Calculated properties

Compound, Space group, System, Theory, Remark, Result
amorphous W72Ti28, -, -, r2SCAN, a learned potential made the glass; some cells are partly ordered; not converged, absolute Seebeck coefficient at room temperature 1.2 μV K⁻¹
amorphous hafnium tantalum oxide (Ta/(Hf+Ta) = 0.35), -, -, r2SCAN+rVV10, a learned potential made the glass, isochoric specific heat capacity from harmonic phonons at 500 K 0.328 kJ/(kg K); isochoric specific heat capacity from harmonic phonons at 600 K 0.339 kJ/(kg K)
SrCaZnIn, F-43m, "(100) surface, ending in half a plane of SrCa over ZnIn", r2SCAN, -, surface energy γ 0.90 J/m^2
CaCuP2(100), Cmcm, 10.2-Å-thick slab, r2SCAN, -, surface energy γ 0.93 J/m^2
cubic BAs, F-43m, vacancy-C pair (V_As–C_As), HSE06, C_As–v_As(0) can rearrange into a lower defect, spin magnetic moment in the 0 charge state 0 μ_B
ScMnB4, Pbam, -, r2SCAN with spin–orbit coupling, -, magnetocrystalline anisotropy energy per unit volume 0.12 MJ/m³; magnetic anisotropy energy (MAE) 0.039 meV per magnetic atom
MnAl6C4(10-11), P-3m1, -, r2SCAN, -, surface energy γ 1.46 J/m^2
NiPd8Ag2, C2/m, -, r2SCAN, -, enthalpy of formation -0.01 eV atom⁻¹
Cu2MgSnS4, I-42m, "Al on Mg's site, in the growth that favours it most", r2SCAN with HSE06 band edges, further charges may be stable, "formation energy (charge +1, Fermi level at VBM) -0.32 eV"
ordered Sr1.5Ca0.5LaTe3, C2/m, -, r2SCAN+rVV10, -, partial DOS of Sr 4d states at EF per eV and Sr atom 0.37; partial DOS of Ca 3d states at EF per eV and Ca atom 0.18; partial DOS of La 5d states at EF per eV and La atom 1.45; partial DOS of La 4f states at EF per eV and La atom 0.17; partial DOS of Te 5s states at EF per eV and Te atom 0.002; partial DOS of Te 5p states at EF per eV and Te atom 0.060
hexagonal tantalum diboride (10-12) on a tetragonal barium hydride bromide (001) substrate, -, -, r2SCAN+rVV10, this method failed a lab check: work of separation, work per unit area to separate the interface into two free surfaces 0.79 J/m^2
Cu3AlGeS5, P1, -, r2SCAN, -, pressure dependence of the mean index of refraction d⟨n⟩/dP -15.31 10⁻³ per GPa; highest photoelastic stress coefficient 39.81 per TPa; maximum acousto-optic figure of merit M2 for longitudinal waves 73.76 10⁻¹⁵ s³/kg; max. Brillouin FOM (n⁷p²/ρv) 753.1 10⁻⁹ m² s/kg
Ba2Fe3O8, P-1, -, r2SCAN+U, -, enthalpy of formation -1.97 eV atom⁻¹
V4Mo3Fe, P4/mmm, -, r2SCAN, -, Fermi-level density of states 0.59 per eV per atom
YAgS2, P212121, -, r2SCAN, -, volume 22.2 Å3/atom
Mn3Ni, P63/mmc, "(0001) surface, 5.9 Å film", r2SCAN, -, E_vac − EF 4.63 eV
Zr2MoAu, Fm-3m, (001) in-plane biaxial strain of +2%, PBEsol, without LO-TO splitting, highest phonon wavenumber at q = 0 (without LO–TO splitting) 202 cm-1
Ga4Ge2O8(OH)F3, Pc, -, HSE06, -, computed minimum direct energy gap 5.00 eV
Mo9O26, P2/c, -, r2SCAN+U, -, volumetric mass density 4.24 g/cm^3; formation energy with respect to competing phases -1 meV/atom
W2Fe3P, P63/mmc, -, PBEsol, -, K0 293 GPa
SeO2, P42/mbc, -, r2SCAN+rVV10, -, K0 32 GPa
YCuO3, Pbcm, -, r2SCAN, -, computed minimum direct energy gap 1.56 eV
SrCa6Pd3O12, C2, "gap: own, wavelength: 193, period: 100, width: 30, height: 150", "Meep, on r2SCAN", -, wire-grid PER at 193 nm 9.7 dB; WGP transmission T (λ = 193 nm) 33 %
Cs2MoS4, Pnma, -, r2SCAN+rVV10, -, me* (DOS) 1.5 m_0; conduction-band effective DOS at room temperature 4.5e+19 cm^-3; splitting between the lowest and second-lowest conduction bands 0.05 eV; hole effective mass mh* 2.6 m_0; effective hole mass for density of states calculations 3.9 m_0; hole effective density of states (Nv) at room temperature 2e+20 cm^-3